Computed values

r2SCAN meta-GGA predicts that orthorhombic Cr4CH2 (Pbam, No. 55) has a cell volume V (Z = 2) of 123.3 Å³.

r2SCAN meta-GGA gives trigonal BaAl2C2 (P-3m1, No. 164) a cell volume (5 atoms) of 76.42 Å³ and a volume per atom of 15.28 Å³.

PBE+U predicts that MgCo2Mn2O8 (Imm2) has a unit cell volume of 274.6 Å³, a number of atoms in the cell of 26 and a volume per atom of 10.56 Å³.

DFT (PBEsol) gives monoclinic Nb2WSi3Ge3 (C2, No. 5) a volume of the conventional unit cell (18 atoms) of 265.7 Å³ and a volume per atom of 14.76 Å³.

DFT (PBEsol) gives WTe2MoO12 (P4/mmm) a unit cell volume of 217.3 Å³ and a number of formula units Z of 1.

r2SCAN meta-GGA gives CuGaCl4 (P222) a volume of the unit cell (Z = 4) of 921.6 Å³.

r2SCAN meta-GGA predicts that rhombohedral TaVC2 (R-3m, No. 166) has a cell volume V (hexagonal axes) of 121.2 Å³ and a number of formula units Z of 3.

r2SCAN meta-GGA gives tetragonal Ti5CrRu4 (P4/mmm, No. 123) a conventional cell volume (10 atoms) of 144.3 Å³.

PET-OMAD-S (machine-learned potential) predicts that Al2In2NPAs2 (C2) has a cell volume V (32 atoms) of 670.8 Å³.

DFT (PBEsol) gives Sn2Pb5Si (P3m1) a volume of the unit cell (8 atoms) of 291.9 Å³.

optB88-vdW gives cubic Pd2HfGa (Fm-3m, No. 225) a unit-cell volume of 264.3 Å³ and a number of formula units Z of 4.

PET-OMAD-S (machine-learned potential) gives orthorhombic GeSiCSn (Pmm2, No. 25) a unit cell volume (4 atoms) of 72.54 Å³ and a volume per atom of 18.13 Å³.

rSCAN gives hexagonal Co3Ni (P-6m2, No. 187) a conventional cell volume of 42.11 Å³, a number of atoms in the cell of 4 and a volume per atom of 10.53 Å³.

DFT (PBEsol) gives hexagonal CaPdO3 (P63/mmc, No. 194) a conventional cell volume (10 atoms) of 124.7 Å³.

MACE-MPA-0 (machine-learned potential) gives hexagonal Ta6BSi2 (P-62m, No. 189) a unit cell volume of 135.4 Å³ and a number of atoms in the cell of 9.

HSE06 hybrid DFT gives Sr4Bi3PaO12 (P-1) a conventional cell volume (Z = 1) of 314.6 Å³.

r2SCAN meta-GGA predicts that Pb5HgSe6 (C2/m) has a unit cell volume (24 atoms) of 684.9 Å³.

DFT (PBEsol) gives tetragonal LaNiGa3 (I-4m2, No. 119) a unit cell volume (10 atoms) of 181.3 Å³.

MACE-MPA-0 (machine-learned potential) gives tetragonal GdCuAs2 (P4/nmm, No. 129) a volume of the conventional unit cell of 154.9 Å³ and a number of atoms in the cell of 8.

HSE06 hybrid DFT gives tetragonal Li2AuF5 (I4/mcm, No. 140) a conventional cell volume of 484.5 Å³ and a number of atoms in the cell of 32.

r2SCAN meta-GGA gives ZnAlBS4 (I-4) a volume of the conventional unit cell of 262.2 Å³ and a number of atoms in the cell of 14.

DFT (PBE) gives TaVS5 (I4mm) a conventional cell volume (14 atoms) of 446.2 Å³.

r2SCAN+rVV10 gives O3-NaScO2 (R-3m) a volume of the unit cell (hexagonal axes) of 138.2 Å³ and a number of atoms in the cell of 12.

r2SCAN meta-GGA gives HfZr4Zn3 (P4/mmm) (remark: doubtful: it relaxed to a cell whose proportions differ from the given one's by over 8%) a volume of the unit cell (8 atoms) of 156.5 Å³.

HSE06 hybrid DFT gives triclinic TaNb2Ru3Ni3Cu3 (P-1, No. 2) a unit cell volume (Z = 1) of 157.7 Å³.

DFT-LDA predicts that tetragonal CaPd2Si2 (I4/mmm, No. 139) has a cell volume of 166.6 Å³ and a number of atoms in the cell of 10.

DFT (PBEsol) gives tetragonal Cd7S5Se2 (I-4m2, No. 119) a conventional cell volume of 721.4 Å³ and a number of formula units Z of 2.

SevenNet-l3i5 (machine-learned potential) predicts that wurtzite GaP (P63mc) has a conventional cell volume of 83.69 Å³ and a number of formula units Z of 2.

DFT (PBEsol) predicts that tetragonal LiBiOSe (P4/nmm, No. 129) has a conventional cell volume (Z = 2) of 139.2 Å³.

rev-vdW-DF2 predicts that trigonal TiMoTe4 (P-3m1, No. 164) has a volume of the unit cell (Z = 2) of 313.4 Å³ and a volume per atom of 26.12 Å³.

DFT (PBEsol) predicts that Ni5Be4Si3 (R-3m) has a volume of the conventional unit cell (hexagonal axes) of 376.2 Å³ and a number of formula units Z of 3.

rev-vdW-DF2 predicts that orthorhombic Ca2PtAu (Amm2, No. 38) has a volume of the unit cell (Z = 2) of 191.9 Å³.